Calculated properties

Q: What does r²SCAN+rVV10 give for Cd2Se3S (100) (P21)?
A: The surface energy is 0.5 J/m2.

Task: estimate the DFT-PBEsol result for Ta3IrRh2 (101) (P4/mmm) (11.0 Å film).
Answer: surface energy 3.0 J/m2

Task: estimate the DFT-r2SCAN result for Ti4Ir7Ge6 (110) (Im-3m).
Answer: surface energy 1.9 J/m2

Task: estimate the r²SCAN+rVV10 result for the (110) surface of CsCu2Br3 (Cmcm).
Answer: surface energy 0.2 J/m2

Task: estimate the DFT-r2SCAN result for the (111) surface of Ta2NiSi2 (C2/m) (no spin).
Answer: surface energy 2.5 J/m2

Q: What does DFT-r2SCAN give for CeCo2Si2 (101) (I4/mmm) (Si-terminated, with Co beneath)?
A: The surface energy is 2.0 J/m2.

Task: estimate the DFT-r2SCAN result for NaGd2Te3 (10-1) (C2/m).
Answer: surface energy 0.4 J/m2

Q: What does DFT-r2SCAN give for PdAgAu (001) (I41/amd)?
A: The surface energy is 1.3 J/m2.

Q: What does DFT-r2SCAN give for the (010) surface plane of zirconium monogermanide (ZrGe) (Cmcm)?
A: The surface energy is 1.2 J/m2.

Task: estimate the DFT-r2SCAN result for the (0001) surface of Zr5GaSn3 (P63/mcm) (ending in half a plane of Zr2Ga over Zr3Sn3).
Answer: surface energy 1.7 J/m2

Task: estimate the DFT-r2SCAN result for chalcopyrite-ordered Ga2SbAs (116).
Answer: surface energy 0.7 J/m2

Task: estimate the DFT-r2SCAN result for the (105) surface of SrMn2SiAs (I4mm).
Answer: surface energy 0.9 J/m2

Task: estimate the r²SCAN+rVV10 result for PbSnGe2Te4 (101) (Cm).
Answer: surface energy 0.4 J/m2

Q: What does PBEsol+D3(BJ) give for the (100) surface of Ca2CuF8 (C2/m) (13.3 Å film) (remark: doubtful: it includes the strain energy of another functional's geometry)?
A: The surface energy is 0.7 J/m2.

Q: What does DFT-r2SCAN give for Li2AuSn2 (101) (I41/amd) (Sn-terminated, with Li beneath)?
A: The surface energy is 0.8 J/m2.

Task: estimate the DFT-r2SCAN result for MoRe7Fe4 (01-12) (R3m).
Answer: surface energy 3.0 J/m2